Calculated properties

When Ca3Ag2Sn4 [C2/m] is calculated with r2SCAN, the main component Vzz of the EFG tensor at Ag is 0.75 ×10²¹ V/m² and the electric field gradient asymmetry η at the silver nucleus is 0.31. When Sr6AsP2N [P21/c] is calculated with r2SCAN+rVV10, the main component Vzz of the EFG tensor at As is 7.32 ×10²¹ V/m², the electric field gradient asymmetry η at the arsenic nucleus is 0.54, the size of the As NMR quadrupolar coupling CQ is 55.1 MHz, the max. NQR freq. (As) is 28.8 MHz, the main component Vzz of the EFG tensor at P is -1.85 ×10²¹ V/m² and the electric field gradient asymmetry η at the phosphorus nucleus is 0.50. When C18H16BNO4 [Cc] is calculated with r2SCAN+rVV10, the main component Vzz of the EFG tensor at B is -0.59 ×10²¹ V/m², the electric field gradient asymmetry η at the boron nucleus is 0.35, the size of the B NMR quadrupolar coupling CQ is 0.577 MHz, the max. NQR freq. (B) is 0.294 MHz, the main component Vzz of the EFG tensor at N is 2.14 ×10²¹ V/m² and the electric field gradient asymmetry η at the nitrogen nucleus is 0.49. We ran r2SCAN+rVV10 on NaAgSrBr4 [Imma] and found that its main component Vzz of the EFG tensor at Sr is 1.44 ×10²¹ V/m², its electric field gradient asymmetry η at the strontium nucleus is 0.81, its size of the Sr NMR quadrupolar coupling CQ is 10.6 MHz and its max. NQR freq. (Sr) is 1.67 MHz. When Pt3Y8PTe4 [R-3m] is calculated with r2SCAN+rVV10, the main component Vzz of the EFG tensor at P is 0.51 ×10²¹ V/m² and the electric field gradient asymmetry η at the phosphorus nucleus is 0.00. When VCaSrF6 [P-31c] is calculated with r2SCAN+U, the main component Vzz of the EFG tensor at Sr is -0.26 ×10²¹ V/m², the electric field gradient asymmetry η at the strontium nucleus is 0.00, the size of the Sr NMR quadrupolar coupling CQ is 1.90 MHz, the max. NQR freq. (Sr) is 0.317 MHz, the main component Vzz of the EFG tensor at Ca is 2.22 ×10²¹ V/m² and the electric field gradient asymmetry η at the calcium nucleus is 0.00. When Pt7Ca2SrB2 [R-3m] is calculated with r2SCAN, the main component Vzz of the EFG tensor at Sr is 9.77 ×10²¹ V/m², the electric field gradient asymmetry η at the strontium nucleus is 0.00, the size of the Sr NMR quadrupolar coupling CQ is 72.0 MHz, the max. NQR freq. (Sr) is 12.0 MHz, the main component Vzz of the EFG tensor at Ca is -0.10 ×10²¹ V/m² and the electric field gradient asymmetry η at the calcium nucleus is 0.00. We ran r2SCAN on ZrNbSi [Pnma] and found that its main component Vzz of the EFG tensor at Zr is 1.31 ×10²¹ V/m², its electric field gradient asymmetry η at the zirconium nucleus is 0.17, its size of the Zr NMR quadrupolar coupling CQ is 5.58 MHz, its max. NQR freq. (Zr) is 1.66 MHz, its main component Vzz of the EFG tensor at Nb is -1.93 ×10²¹ V/m² and its electric field gradient asymmetry η at the niobium nucleus is 0.84. We ran r2SCAN on AuRhMg4La2 [Amm2] and found that its main component Vzz of the EFG tensor at Rh is 15.8 ×10²¹ V/m² and its electric field gradient asymmetry η at the rhodium nucleus is 0.49. We ran r2SCAN+U on KSr2UO5 [Immm] and found that its main component Vzz of the EFG tensor at K is 2.29 ×10²¹ V/m², its electric field gradient asymmetry η at the potassium nucleus is 0.16, its size of the K NMR quadrupolar coupling CQ is 3.34 MHz, its max. NQR freq. (K) is 1.68 MHz, its main component Vzz of the EFG tensor at Sr is 6.67 ×10²¹ V/m² and its electric field gradient asymmetry η at the strontium nucleus is 0.44. When In2AgS3Cl [R-3m] is calculated with r2SCAN, the main component Vzz of the EFG tensor at Cl is -0.75 ×10²¹ V/m², the electric field gradient asymmetry η at the chlorine nucleus is 0.00, the size of the Cl NMR quadrupolar coupling CQ is 1.48 MHz and the max. NQR freq. (Cl) is 0.739 MHz. We ran r2SCAN+rVV10 on AgBrCl6 [P-1] and found that its main component Vzz of the EFG tensor at Ag is -7.01 ×10²¹ V/m², its electric field gradient asymmetry η at the silver nucleus is 0.21, its main component Vzz of the EFG tensor at Br is -109 ×10²¹ V/m², its electric field gradient asymmetry η at the bromine nucleus is 0.01, its size of the Br NMR quadrupolar coupling CQ is 812 MHz and its max. NQR freq. (Br) is 406 MHz.